According to r2SCAN's bands fitted to HSE06's (with spin-orbit coupling), tetragonal ZnSb2 (P41212) (temperature: 600, bands: hse06, carriers: electrons, doping: 19) has a band gap of the bands used, in HSE06 with spin-orbit coupling of 1.23 eV.
At the r2SCAN's bands fitted to HSE06's (with spin-orbit coupling) level, tetragonal Ag2BeGeTe4 (I-4) (temperature: 900, bands: hse06, carriers: holes, doping: 19) shows a band gap of the bands used, in HSE06 with spin-orbit coupling of 0.85 eV.